C6Ti5V (C2/m, monoclinic) / r²SCAN / conventional cell volume (24 atoms) 238.4 Å³
AgCu2Sb (P-6m2, hexagonal) / GGA-PBE / conventional cell volume 73.51 Å³ / number of atoms in the cell 4
AuSc2Zn3 (Fmmm, orthorhombic) / r²SCAN / conventional cell volume 837.1 Å³ / number of formula units Z 8
Mg3Sc4Ir (P4/mmm) / r²SCAN / conventional cell volume (8 atoms) 173.4 Å³